Simulation summary

[DFT-r2SCAN] ZnCu2SiSeS3 [Cm]: dE_g/dP = 58.5 meV/GPa, calculated volumetric deformation potential of the energy gap = -4.90 eV, calculated a_V (lowest direct gap) = -4.90 eV, bulk modulus (K) = 83.7 GPa
[r²SCAN+rVV10] C4H18N2O9P2Zn [P-1]: dE_g/dP = 134 meV/GPa, calculated volumetric deformation potential of the energy gap = -3.73 eV, calculated a_V (lowest direct gap) = -3.83 eV, bulk modulus (K) = 28.0 GPa